Calculated properties

crystal & symmetry & system & functional & result \\
\hline
hexagonal KCuS & P6$_{3}$/mmc, #194 & - & DD-r²SCANH & computed lowest direct band-gap energy E$_{dir}$ 1.634 eV \\
monoclinic SrLaF$_{5}$ & C2/c, #15 & on the lattice of SrYF5 & DFT-PBEsol & computed lowest direct band-gap energy E$_{dir}$ 7.109 eV \\
Sn3GeS2Se6 & P3m1 & +0.8% biaxial strain in the (0001) plane & HSE06+D3(BJ) & computed lowest direct band-gap energy E$_{dir}$ 1.195 eV; energy difference ΔE with respect to the unstrained lattice 1.306 meV atom⁻¹; mean in-plane stress σ$_{∥}$ (positive = tensile) 1.187 GPa \\
Si3GeSn2 & P3m1 & -2.25% biaxial strain in the (0001) plane, other dimensions held & DFT-HSE06 & computed lowest direct band-gap energy E$_{dir}$ 0.706 eV; energy difference ΔE with respect to the unstrained lattice 14.62 meV atom⁻¹; mean in-plane stress σ$_{∥}$ (positive = tensile) -4.441 GPa \\
monoclinic SnGe$_{5}$Se$_{12}$ & C2, #5 & -1% uniaxial strain along [100] & DFT-HSE06 & computed lowest direct band-gap energy E$_{dir}$ 2.579 eV \\
tetragonal Ge$_{2}$Si & I4$_{1}$/amd, #141 & +2% biaxial strain in the (110) plane & MS2 & computed lowest direct band-gap energy E$_{dir}$ 0.835 eV \\
trigonal GaSnSe$_{3}$ & P$\bar{3}$1m, #162 & - & HSE12s & computed lowest direct band-gap energy E$_{dir}$ 1.100 eV \\
tetragonal KAcPH & P4/nmm, #129 & - & DD-r²SCANH & computed lowest direct band-gap energy E$_{dir}$ 1.721 eV \\